crystal, space group, system, theory, change of the net moment by a vacancy [μB]
Ca(VO)2(PO4)2, Fdd2, Vac_V^{0}, r²SCAN+U, -5